Calculated properties

## Zr₃PdS₆ (space group No. 157)
DFT-r2SCAN results
electronic dielectric constant: 10.65
frequency of the lowest-lying optical mode: 88 cm-1
highest phonon frequency at Γ with the non-analytical term correction: 395 cm-1
largest principal refractive index: 3.43
mean Born effective charge Z* of palladium: -1.45 e

## PdP₄S₅ (space group No. 11)
DFT-r2SCAN results
electronic dielectric constant: 6.26

## Ti₂HfS₆ (space group No. 12)
DFT-r2SCAN results
electronic dielectric constant: 11.17
frequency of the lowest-lying optic mode at the zone centre: 47 cm-1
highest phonon frequency at Γ with the non-analytical term correction: 376 cm-1
mean polar phonon frequency: 99 cm-1

## KSrF3 (space group R3c)
DFT-r2SCAN results
electronic dielectric constant: 1.95
frequency of the lowest-lying optic mode at the zone centre: 108 cm-1
highest phonon frequency at Γ with the non-analytical term correction: 401 cm-1
mean polar phonon frequency: 165 cm-1